Ti₁₀Ge₃As₃ [P-62m, hexagonal] by DFT-LDA -> unit cell volume (Z = 1) 241.4 Å³, volume per atom 15.09 Å³
NpPt₂Ge₂ [I4/mmm, tetragonal] by rVV10 (remark: not the ground state; doubtful: it relaxed to a cell whose proportions differ from the given one's by over 8%) -> unit cell volume (Z = 2) 196.1 Å³
SrN3I [P21/m] by r²SCAN+D3(BJ) -> unit cell volume (Z = 2) 202.5 Å³
AgZn₂GaO₄ [I-42m, tetragonal] by r²SCAN -> unit cell volume 201.1 Å³, number of formula units Z 2, volume per atom 12.57 Å³
AlScN₂ [P3m1, trigonal] by GGA-PBEsol -> unit cell volume 116.9 Å³, number of formula units Z 3, volume per atom 9.741 Å³
L12 CrPt₃ [Pm-3m, cubic] by GGA-PBEsol -> unit cell volume 57.60 Å³, number of atoms in the cell 4
CsCuBr₃ [C222₁, orthorhombic] by r²SCAN+rVV10 -> unit cell volume (Z = 8) 1192 Å³
WO₃ [P4/nmm, tetragonal] by GGA-PBE -> unit cell volume 114.7 Å³, number of formula units Z 2